First-principles data

monoclinic potassium scandium tungstate (KScW₂O₈) [C2/c, no. 15]; r²SCAN; 2p-projected electron count per O site in the occupied bands 4.9; centroid of the occupied O 2p PDOS (E_VBM = 0) -2.22 eV
monoclinic selenium disulfide (SeS₂) [C2, no. 5]; r2SCAN+rVV10; 4p-projected electron count per Se site in the occupied bands 4.0; centroid of the occupied Se 4p PDOS (E_VBM = 0) -3.26 eV; 3p-projected electron count per S site in the occupied bands 4.1; centroid of the occupied S 3p PDOS (E_VBM = 0) -3.75 eV
orthorhombic CaLa₃Ge₂ [Pmc2₁, no. 26]; r²SCAN; 4p-projected electron count per Ge site in the occupied bands 3.2; normalized first moment of the occupied Ge 4p projected density of states about E_F -1.80 eV
orthorhombic Y₂Co₃Ga₅ [Ibam, no. 72]; r²SCAN; 4d-projected electron count per Y site in the occupied bands 2.2; normalized first moment of the occupied Y 4d projected density of states about E_F -2.42 eV; 3d-projected electron count per Co site in the occupied bands 7.9; normalized first moment of the occupied Co 3d projected density of states about E_F -1.64 eV; 4s-projected electron count per Ga site in the occupied bands 1.1; normalized first moment of the occupied Ga 4s projected density of states about E_F -6.57 eV
triclinic CaCrP₂O₇ [P1̄, no. 2]; r2SCAN+U; 3d-projected electron count per Cr site in the occupied bands 4.4; centroid of the occupied Cr 3d PDOS (E_VBM = 0) -1.37 eV; 3p-projected electron count per P site in the occupied bands 1.0; centroid of the occupied P 3p PDOS (E_VBM = 0) -7.19 eV; 2p-projected electron count per O site in the occupied bands 4.9; centroid of the occupied O 2p PDOS (E_VBM = 0) -5.06 eV
orthorhombic Y₃RhPt₂InGe₂ [Amm2, no. 38]; r²SCAN; 4p-projected electron count per Ge site in the occupied bands 2.9; normalized first moment of the occupied Ge 4p projected density of states about E_F -3.03 eV
alpha-titanium; r²SCAN; 3d-projected electron count per Ti site in the occupied bands 2.9; normalized first moment of the occupied Ti 3d projected density of states about E_F -1.42 eV
tetragonal Ba₂Pd₄Zn₃Sn [P4̄m2, no. 115]; r²SCAN; 5s-projected electron count per Sn site in the occupied bands 1.6; normalized first moment of the occupied Sn 5s projected density of states about E_F -7.33 eV; 5p-projected electron count per Sn site in the occupied bands 3.1; normalized first moment of the occupied Sn 5p projected density of states about E_F -2.82 eV
tetragonal GdBi₂O₄I [P4/mmm, no. 123]; r²SCAN; 5d-projected electron count per Gd site in the occupied bands 1.1; centroid of the occupied Gd 5d PDOS (E_VBM = 0) -3.23 eV; 4f-projected electron count per Gd site in the occupied bands 7.1; centroid of the occupied Gd 4f PDOS (E_VBM = 0) -2.81 eV; 6s-projected electron count per Bi site in the occupied bands 1.7; centroid of the occupied Bi 6s PDOS (E_VBM = 0) -8.65 eV
rhombohedral Tl₂GeTe₃O₁₂ [R3̄m, no. 166]; r²SCAN; 6s-projected electron count per Tl site in the occupied bands 1.9; centroid of the occupied Tl 6s PDOS (E_VBM = 0) -2.07 eV; 6p-projected electron count per Tl site in the occupied bands 0.4; centroid of the occupied Tl 6p PDOS (E_VBM = 0) -2.60 eV; 4s-projected electron count per Ge site in the occupied bands 0.6; centroid of the occupied Ge 4s PDOS (E_VBM = 0) -8.08 eV
monoclinic Am(CN₂)Cl [P2₁/m, no. 11]; r²SCAN; 2p-projected electron count per N site in the occupied bands 3.8; centroid of the occupied N 2p PDOS (E_VBM = 0) -4.05 eV; 3p-projected electron count per Cl site in the occupied bands 5.4; centroid of the occupied Cl 3p PDOS (E_VBM = 0) -3.23 eV
tetragonal Sm₂Cu₂In [P4/mbm, no. 127]; r²SCAN; 5d-projected electron count per Sm site in the occupied bands 2.3; normalized first moment of the occupied Sm 5d projected density of states about E_F -2.07 eV; 3d-projected electron count per Cu site in the occupied bands 9.7; normalized first moment of the occupied Cu 3d projected density of states about E_F -3.32 eV; 5s-projected electron count per In site in the occupied bands 1.2; normalized first moment of the occupied In 5s projected density of states about E_F -5.62 eV
Sc3IrGa2 [P4/mmm]; r²SCAN; 4p-projected electron count per Ga site in the occupied bands 2.4; normalized first moment of the occupied Ga 4p projected density of states about E_F -2.70 eV
monoclinic Cu₂CdI₃Br [Cm, no. 8]; r2SCAN+rVV10; 4p-projected electron count per Br site in the occupied bands 5.6; centroid of the occupied Br 4p PDOS (E_VBM = 0) -3.84 eV
tetragonal Mg₃₀CdZnO₃₂ [P4/mmm, no. 123]; r²SCAN; 4d-projected electron count per Cd site in the occupied bands 9.9; centroid of the occupied Cd 4d PDOS (E_VBM = 0) -6.44 eV; 3d-projected electron count per Zn site in the occupied bands 9.9; centroid of the occupied Zn 3d PDOS (E_VBM = 0) -4.33 eV; 2p-projected electron count per O site in the occupied bands 5.5; centroid of the occupied O 2p PDOS (E_VBM = 0) -2.19 eV
triclinic pyridine iodine monochloride (C₅H₅NICl) [P1̄, no. 2]; r2SCAN+rVV10; 5p-projected electron count per I site in the occupied bands 5.7; centroid of the occupied I 5p PDOS (E_VBM = 0) -0.32 eV; 3p-projected electron count per Cl site in the occupied bands 5.0; centroid of the occupied Cl 3p PDOS (E_VBM = 0) -3.95 eV